Simulation summary

Crystal & Symmetry & Method & Remark & Result \\
\hline
Br4 Cl2 Cs2 Te1 & I4/mmm, no. 139 & DFT-HSE06 & - & lowest zone-center optical phonon frequency (negative if imaginary) 17.57 cm-1 \\
Br1 Cl4 Cs2 Hf1 I1 & I4mm, no. 107 & DFT-r2SCAN & doubtful & effective mass of electrons 1.78 m_e \\
Ga2 Pt1 Sc4 Zn1 & R$\bar{3}$m, no. 166 & DFT-r2SCAN & - & nearest-neighbour Sc–Pt distance 2.82 Å; nearest-neighbour Sc–Ga distance 2.83 Å; nearest-neighbour Sc–Zn distance 2.90 Å \\
NbPdGa2 & P4/mmm & DFT-r2SCAN & - & unscreened intraband plasma energy 5.20 eV; smallest eigenvalue of the unscreened plasma frequency tensor 5.14 eV; lowest plasmon excitation energy 17.68 eV; percentage of solar radiation absorbed by an opaque slab 42 %; VLT (10 nm film) 22 %; bandwidth of hyperbolic dispersion 0.00 eV \\